Simulation summary

high-barium disilicate
functional: r2SCAN
volume of the conventional unit cell: 1465 Å³
number of atoms in the cell: 96

Sr2CdSi (Amm2, #38)
functional: PBEsol
volume of the conventional unit cell (8 atoms): 245.3 Å³

Al4Se3SCl4 (P3m1, #156)
functional: PET-OMAD-S+D3(BJ) (machine-learned potential)
volume of the conventional unit cell (Z = 1): 285.6 Å³

La2Sc (C2/m, #12)
functional: r2SCAN
volume of the conventional unit cell: 406.2 Å³
number of atoms in the cell: 12

SnSb3 (Pmm2, #25)
functional: MS-PBEl
remark: doubtful: it relaxed to a cell whose proportions differ from the given one's by over 8%
volume of the conventional unit cell: 115.3 Å³
number of atoms in the cell: 4

Ni2FeSbO6 (R3, #146)
functional: r2SCAN+U
volume of the conventional unit cell (hexagonal axes): 314.4 Å³
number of formula units Z: 3
volume per atom: 10.48 Å³

Ge2C (Imma, #74)
functional: PBEsol
volume of the conventional unit cell: 180.0 Å³
number of formula units Z: 4

PtCu3Al6 (P3m1, #156)
functional: EAM (force field)
volume of the conventional unit cell: 159.6 Å³
number of atoms in the cell: 10
volume per atom: 15.96 Å³

MgCd3Te4 (Pmm2, #25)
functional: PET-MAD-S 1.6+D3(BJ) (machine-learned potential)
volume of the conventional unit cell (8 atoms): 272.8 Å³

Ta3NbSe2 (P4mm, #99)
functional: vdW-DF-cx
volume of the conventional unit cell: 110.5 Å³
number of formula units Z: 1

gadolinium oxyhydroxide (GdO(OH)) (Pmn2_1, #31)
functional: r2SCAN+rVV10
volume of the conventional unit cell (8 atoms): 96.32 Å³

BaPtInSn2 (Imm2, #44)
functional: PBEsol
volume of the conventional unit cell (Z = 2): 263.5 Å³

Ir4Ni2AlIn5 (I4/mmm, #139)
functional: MACE-MPA-0 (machine-learned potential)
volume of the conventional unit cell: 385.6 Å³
number of formula units Z: 2

LaCu3P2 (C2/m, #12)
functional: r2SCAN
volume of the conventional unit cell (Z = 4): 394.3 Å³

Lu2Mg (P63/mmc)
functional: SG4
volume of the conventional unit cell: 159.0 Å³
number of atoms in the cell: 6

kesterite copper zinc germanium sulfide (I-4, #82)
functional: r2SCAN+rVV10
volume of the conventional unit cell: 293.0 Å³
number of formula units Z: 2
volume per atom: 18.31 Å³

strontium cyanate (SrC2O2N2) (R3c, #161)
functional: HSE06
volume of the conventional unit cell (hexagonal axes, 126 atoms): 1571 Å³

GaAlN2 (Pm, #6)
functional: r2SCAN
volume of the conventional unit cell: 174.6 Å³
number of formula units Z: 4

orthorhombic indium monosulfide (Pnnm, #58)
functional: r2SCAN+rVV10
volume of the conventional unit cell (Z = 4): 189.4 Å³

Hg4P2BrCl (I-4)
functional: PBEsol
volume of the conventional unit cell: 463.6 Å³
number of formula units Z: 2

Pd5SiP (P4/mmm, #123)
functional: r2SCAN
volume of the conventional unit cell (Z = 1): 101.7 Å³
volume per atom: 14.52 Å³

orthorhombic Ba2SiO4 (Pnma)
functional: r2SCAN
volume of the conventional unit cell (Z = 4): 447.6 Å³

Ag2ZnCd (I-4m2, #119)
functional: optB88-vdW
volume of the conventional unit cell: 145.2 Å³
number of formula units Z: 2

TaMoN2 (P3m1, #156)
functional: PET-OMat-S (machine-learned potential)
volume of the conventional unit cell: 50.28 Å³
number of formula units Z: 1
volume per atom: 12.57 Å³

zinc blende tantalum carbide
functional: r2SCAN
volume of the conventional unit cell: 111.4 Å³
number of formula units Z: 4

Nb2Pt (P4/nmm, #129)
functional: HSE06
volume of the conventional unit cell: 102.2 Å³
number of atoms in the cell: 6

TaNb2Hg6In3 (Cmmm, #65)
functional: HISS
volume of the conventional unit cell (24 atoms): 531.9 Å³

B2 FeCo (Pm-3m, #221)
functional: rev-vdW-DF2
volume of the conventional unit cell: 22.38 Å³
number of formula units Z: 1

V2Ag5 (I4/mmm)
functional: PBEsol
volume of the conventional unit cell (14 atoms): 218.4 Å³
volume per atom: 15.60 Å³

NiCrO3 (P-1, #2)
functional: r2SCAN+U
volume of the conventional unit cell: 95.90 Å³
number of formula units Z: 2
volume per atom: 9.590 Å³

Co2Pt4AuNi (P4mm, #99)
functional: r2SCAN
volume of the conventional unit cell (Z = 1): 112.8 Å³

In3Al3N2As4 (P3m1)
functional: MACE-MPA-0 (machine-learned potential)
volume of the conventional unit cell: 260.8 Å³
number of formula units Z: 1
volume per atom: 21.73 Å³